Simulation summary

Crystal & Space group & Functional & Constant-volume heat capacity C$_{V}$ at 298 K (MLIP, harmonic approximation) [J/(mol K)] \\
\hline
MoTeSe & No. 186 & a learned potential, harmonic, at constant volume, on a structure that the potential relaxed and DFT didn't & 69.6 \\